formula	symmetry	method	formation energy [eV per atom]	observed
LaIrPdGe2	I-4m2, tetragonal	r2SCAN	-0.81	-
AlAsS4	P222	r²SCAN+rVV10	-0.49	-
MnPd4	I4/m, tetragonal	r2SCAN	-0.29	-
Ca(SH)Br	P63mc, hexagonal	r²SCAN+rVV10	-1.52	-
ErAgO2	R-3m	HSE06	-2.40	-
YRhTe	F-43m, cubic	r2SCAN	-1.25	-
NdMg2Cu9	P63/mmc	r2SCAN	-0.16	-
RuPdZn2	Fm-3m, cubic	SCAN+rVV10	-0.19	-
CsCdAsS3	P21/c	r²SCAN+rVV10	-0.82	-
C14H19N7	P-1, triclinic	r²SCAN+rVV10	0.00	-
copper(II) gallate	Imma, orthorhombic	r²SCAN+U	-1.76	CuGa2O4 (Fd-3m): formation enthalpy -1228 kJ/mol (298 K)
MgHg4Se2Te3	R3m	MACE-MPA-0 (machine-learned potential)	-0.33	-